tetragonal V4Ta3Hf [P4/mmm] was studied in r²SCAN, where its unit cell volume equals 129.5 Å³ and its number of formula units Z equals 1.
orthorhombic CaHN [Ama2] was studied in r²SCAN, where its unit cell volume (Z = 4) equals 131.9 Å³.
Within PBEsol, rhombohedral Al7P6Sb [R3m] is found to have a unit cell volume (hexagonal axes, 42 atoms) of 905.3 Å³.
Within PET-OMAD-S+D3(BJ) (machine-learned potential), monoclinic Ga4In4As7P [Pm] is found to have a unit cell volume of 387.2 Å³ and a number of formula units Z of 1.
Within PBEsol, orthorhombic NiPdRhFe [Pmmm] is found to have a unit cell volume (4 atoms) of 50.64 Å³ and a volume per atom of 12.66 Å³.
Within r²SCAN, tetragonal Sr4GeP [P4/mmm] is found to have a unit cell volume (Z = 1) of 206.4 Å³ and a volume per atom of 34.40 Å³.
Within r2SCAN+D3(BJ)-ATM, wurtzite AlAs [P63mc] is found to have a unit cell volume of 90.57 Å³ and a number of formula units Z of 2.
Within r²SCAN, orthorhombic Cu4Pt3Ti4 [Immm] is found to have a unit cell volume of 310.6 Å³ and a number of atoms in the cell of 22.
rhombohedral TiBaO3 [R3m] was studied in rigid-ion Morse (force field) (remark: doubtful), where its unit cell volume (hexagonal axes, 15 atoms) equals 192.4 Å³.
Ge [I4/mmm] was studied in GFN1-xTB (tight binding), where its unit cell volume equals 204.1 Å³ and its number of atoms in the cell equals 8.
hexagonal InNi2Sr [P63/mmc] was studied in r²SCAN, where its unit cell volume equals 174.1 Å³, its number of atoms in the cell equals 8 and its volume per atom equals 21.76 Å³.
Within r²SCAN, trigonal Hg5MgSe4Te2 [P3m1] is found to have a unit cell volume of 372.5 Å³ and a number of formula units Z of 1.
La5Ir2Zn5 [C2/m] was studied in r²SCAN, where its unit cell volume equals 597.1 Å³ and its number of atoms in the cell equals 24.
trigonal MgSiN2 [P3m1] was studied in PBE, where its unit cell volume (4 atoms) equals 44.39 Å³.
orthorhombic SnZr2La [Cmcm] was studied in r²SCAN, where its unit cell volume (Z = 4) equals 450.1 Å³.
KLi2Sb [R3m] was studied in BLYP, where its unit cell volume (hexagonal axes) equals 384.8 Å³ and its number of formula units Z equals 3.